{"compound": "Zn₃S₂Se", "space_group": "P6₃mc", "system": "pressure: 2 GPa", "method": "r2SCAN meta-GGA", "absorption edge at α = 10 μm⁻¹ [eV]": 3.974, "R(589 nm) [%]": 19.25, "refractive index at 589 nm": 2.564, "k at 589 nm": 0.001, "refractive index at 193 nm": 2.722, "k at 193 nm": 1.940}
{"compound": "Ca₄Al₂Ge₂AsP", "space_group": "Pm", "method": "r2SCAN meta-GGA", "absorption edge at α = 10 μm⁻¹ [eV]": 1.756, "R(589 nm) [%]": 40.09, "refractive index at 589 nm": 4.130, "refractive index at 193 nm": 1.080, "k at 193 nm": 2.034}
{"compound": "InAlCl₆", "space_group": "C2", "system": "+0.5% uniaxial deformation along [100]", "method": "HSE06+D3", "absorption edge at α = 10 μm⁻¹ [eV]": 5.637, "R(589 nm) [%]": 7.908, "refractive index at 589 nm": 1.782, "k at 589 nm": 0.000, "refractive index at 193 nm": 2.036, "k at 193 nm": 0.364}
{"compound": "Rb₂Pb₂AsBi", "space_group": "P3m1", "method": "r2SCAN meta-GGA", "absorption edge at α = 10 μm⁻¹ [eV]": 1.105, "R(589 nm) [%]": 36.93, "refractive index at 589 nm": 3.478, "k at 589 nm": 1.416, "refractive index at 193 nm": 0.699, "k at 193 nm": 1.222}
{"compound": "stillwellite-type CaBPO₅", "method": "LC-ωPBE", "absorption edge at α = 10 μm⁻¹ [eV]": 14.66, "R(589 nm) [%]": 3.777, "refractive index at 589 nm": 1.482, "k at 589 nm": 0.000, "refractive index at 193 nm": 1.520, "k at 193 nm": 0.000}
{"compound": "TlRbHgTe", "space_group": "F4̄3m", "method": "HSE06 hybrid DFT", "absorption edge at α = 10 μm⁻¹ [eV]": 1.933, "R(589 nm) [%]": 37.27, "refractive index at 589 nm": 4.013, "k at 589 nm": 0.679, "refractive index at 193 nm": 0.906, "k at 193 nm": 1.727}
{"compound": "SnGeO2", "space_group": "Pc", "method": "HSE06 hybrid DFT", "absorption edge at α = 10 μm⁻¹ [eV]": 3.649, "R(589 nm) [%]": 18.62, "refractive index at 589 nm": 2.518, "k at 589 nm": 0.000, "refractive index at 193 nm": 1.760, "k at 193 nm": 1.298}
{"compound": "Ta₂O₅", "space_group": "C2/m", "system": "pressure: 3 GPa", "method": "GGA-PBEsol", "absorption edge at α = 10 μm⁻¹ [eV]": 3.178, "R(589 nm) [%]": 19.83, "refractive index at 589 nm": 2.605, "k at 589 nm": 0.024, "refractive index at 193 nm": 1.928, "k at 193 nm": 1.204, "measured": "Ta2O5 (phase not stated) at ambient pressure: refractive index = 2.27 (at 488 nm)"}
{"compound": "Ti₂Cl₃Br₃", "space_group": "Amm2", "system": "+3% isotropic strain within the (010) plane", "method": "BEEF-vdW", "absorption edge at α = 10 μm⁻¹ [eV]": 1.118, "R(589 nm) [%]": 13.16, "refractive index at 589 nm": 2.105, "k at 589 nm": 0.236, "refractive index at 193 nm": 1.497, "k at 193 nm": 0.924}
{"compound": "Fr₂KScCl₆", "space_group": "Fm3̄m", "system": "using the Fr₂KAlCl₆ cell parameters", "method": "HSE06 hybrid DFT", "absorption edge at α = 10 μm⁻¹ [eV]": 6.040, "R(589 nm) [%]": 6.863, "refractive index at 589 nm": 1.710, "k at 589 nm": 0.000, "refractive index at 193 nm": 2.259, "k at 193 nm": 0.632}
{"compound": "B₅AlN₄As₂", "space_group": "R3", "system": "using the B₅AlN₄P₂ cell parameters", "method": "HSE06 hybrid DFT", "absorption edge at α = 10 μm⁻¹ [eV]": 3.889, "R(589 nm) [%]": 20.73, "refractive index at 589 nm": 2.672, "k at 589 nm": 0.000, "refractive index at 193 nm": 2.859, "k at 193 nm": 1.461}
{"compound": "Sr₄GeSeBr₂", "space_group": "P2/m", "system": "using the Sr₄GeSeI₂ cell parameters", "method": "PBE0", "absorption edge at α = 10 μm⁻¹ [eV]": 2.128, "R(589 nm) [%]": 22.06, "refractive index at 589 nm": 2.682, "k at 589 nm": 0.456, "refractive index at 193 nm": 1.709, "k at 193 nm": 1.095}
{"compound": "Rb₂KNb₃O₉", "space_group": "P3m1", "method": "GGA-PBEsol", "absorption edge at α = 10 μm⁻¹ [eV]": 3.212, "R(589 nm) [%]": 19.82, "refractive index at 589 nm": 2.605, "k at 589 nm": 0.000, "refractive index at 193 nm": 1.577, "k at 193 nm": 0.300}
{"compound": "Cd₅S₄Se", "space_group": "I4/m", "system": "ε = +2% along [001], all other strain components zero", "method": "HSE06 hybrid DFT", "absorption edge at α = 10 μm⁻¹ [eV]": 3.091, "R(589 nm) [%]": 25.12, "refractive index at 589 nm": 3.010, "k at 589 nm": 0.005, "refractive index at 193 nm": 1.652, "k at 193 nm": 1.976}
{"compound": "In₃Ga₄AlP₈", "space_group": "Pm", "method": "GW (G0W0 from r²SCAN)", "absorption edge at α = 10 μm⁻¹ [eV]": 3.328, "R(589 nm) [%]": 26.99, "refractive index at 589 nm": 3.163, "k at 589 nm": 0.021, "refractive index at 193 nm": 2.117, "k at 193 nm": 2.928}
{"compound": "chalcopyrite CuInS₂", "method": "GGA-PBEsol", "absorption edge at α = 10 μm⁻¹ [eV]": 1.618, "R(589 nm) [%]": 29.57, "refractive index at 589 nm": 2.955, "k at 589 nm": 1.068, "refractive index at 193 nm": 2.117, "k at 193 nm": 1.833, "measured": "refractive index = 2.6 (chalcopyrite)"}